Computed values

With SOGGA, we obtain for AuGaI4 (I-4) a unit cell volume of 437.4 Å³ and a number of formula units Z of 2. With r2SCAN, we obtain for Fe2MnNi (Fm-3m) a unit cell volume of 192.1 Å³, a number of formula units Z of 4 and a volume per atom of 12.01 Å³. With LDA, we obtain for Zr2Mn (I4/mmm) a unit cell volume (6 atoms) of 102.3 Å³. With r2SCAN, we obtain for TlKS (No. 62) a unit cell volume (Z = 4) of 365.9 Å³.